Calculated properties

Calculations on Ba4SnTe5 in I4 with r2SCAN and r2SCAN+rVV10 (remark: signs depend on the cell's orientation) yield an ionic Pockels tensor component r33^ion of -4.41 pm/V, an ionic Pockels tensor component r51^ion of -4.43 pm/V, an ionic Pockels tensor component r13^ion of -0.53 pm/V and an ionic Pockels tensor component r41^ion of 0.55 pm/V.
With r2SCAN+U+rVV10, we obtain for Mn2H2I7 in P1 a saturation magnetization of 0.30 T and a spin polarization of the density of states at the Fermi level of 100 %.
Calculations on TiGaF5 in C2/c with DFT-PBEsol yield an a-axis length of 8.469 angstrom, a lattice parameter b of 7.461 angstrom and a c of 7.508 angstrom.
With r2SCAN+U, we obtain for Sr2FeAlO6 in P4/mmm a ρλ along the worst axis of 39.9 ×10⁻¹⁶ Ω m² and a spin polarization P of the electric current of 32 %.
With hybrid DFT (HSE06), we obtain for neutral P on the In site (P_In) in ordered In0.25Ga0.5Al0.25P in Pmm2 (32-atom cell) a computed widest gap in the density of states around EF of 0.681 eV.
Calculations on Ba2InPuO6 in I4/m with r2SCAN+U yield a 6d orbital population per Pu atom (occupied states) of 1.7, a plutonium 6d band centre (filled states only, valence band top at zero) of -2.94 eV, a 5f orbital population per Pu atom (occupied states) of 4.6, a plutonium 5f band centre (filled states only, valence band top at zero) of -1.55 eV, a 2p orbital population per O atom (occupied states) of 4.9 and an oxygen 2p band centre (filled states only, valence band top at zero) of -1.96 eV.
Calculations on Sn substituting for Ga (next to 8 Ga and 1 Ge) in Ga8Ge in C2/m (1 in 24) with DFT-PBEsol yield an a-axis length of 2.817 angstrom, a lattice parameter b of 15.77 angstrom, a c of 7.581 angstrom, an average nearest-neighbor distance at the 9-coordinate dopant site of 2.920 angstrom and a per-atom volume change ΔV/V0 of 2.200 %.
Calculations on CaScIn2 in P4/mmm with DFT (r2SCAN) yield a G of 24.9 GPa, an E of 64.5 GPa, a Poisson's ratio of 0.29, a mass per unit volume of 5.21 g/cm3, a K of 51.9 GPa and a universal anisotropy index A^U of 4.7.
Calculations on PbZn3S2Se2 in Cmm2 with DFT (LDA) yield a computed band-gap energy of 0.6 eV.
Calculations on ScTi2Cr3 in P4/mmm (+3.6% biaxial strain in the (001) plane, other dimensions held) with DFT-PBEsol (remark: doubtful) yield a computed band-gap energy of 0.0 eV.
Calculations on CaMg2VF8 in Cmmm with r2SCAN+SOC yield a net spin magnetization of 0.23 T.
Calculations on F on O's site in HTeO3 in Pna21 (site 4a at 0.05 0.55 0.41) with hybrid DFT (HSE06) yield a (+/−) level relative to the valence band maximum of 2.55 eV and a (+/−) level's depth below the conduction band minimum of 1.41 eV.